Simulation summary

| Formula | Symmetry | Method | Remark | Result |
|---|---|---|---|---|
| α-quartz-type GaAsO4 | - | r2SCAN+rVV10 | - | conventional cell volume 239.6 Å³; number of formula units Z 3 |
| C4H5N3Se5 | P-1 | rVV10 | doubtful: the cell isn't fully relaxed | conventional cell volume 533.4 Å³; number of atoms in the cell 34 |
| MnFe5PtCo intermetallic | Amm2 | DFT-r2SCAN | - | conventional cell volume 199.1 Å³; number of formula units Z 2 |
| cesium neodymium telluride CsNdTe2 | R-3m | CHGNet 0.3.0 (machine-learned potential) | not the ground state | conventional cell volume (hexagonal axes, 12 atoms) 517.7 Å³; volume per atom 43.14 Å³ |
| InB5N4P2 | P-6m2 | r2SCAN+rVV10 | - | conventional cell volume (12 atoms) 167.1 Å³ |
| Y2Pd4AlGa3 intermetallic | Amm2 | r2SCAN+rVV10 | - | conventional cell volume 361.3 Å³; number of formula units Z 2 |
| ZrSi5C5Sn | P3m1 | MACE-MPA-0 (machine-learned potential) | - | conventional cell volume 157.8 Å³; number of formula units Z 1 |
| Co4NiCu2 intermetallic | R-3m | EAM (force field) | - | conventional cell volume (hexagonal axes, 21 atoms) 237.1 Å³; volume per atom 11.29 Å³ |
| Fe7Co intermetallic | P4/mmm | rSCAN | - | conventional cell volume (Z = 1) 91.97 Å³ |
| YCu8Ga7O16 | C2/m | r2SCANh | - | conventional cell volume 723.8 Å³; number of formula units Z 2 |
| Zn7Hg2S3Te6 | Cm | Stillinger-Weber (force field) | - | conventional cell volume 953.9 Å³; number of formula units Z 2; volume per atom 26.50 Å³ |
| potassium vanadium manganese fluoride K2VMnF6 | Fm-3m | DFT-HSE06 | - | conventional cell volume 583.4 Å³; number of formula units Z 4; volume per atom 14.58 Å³ |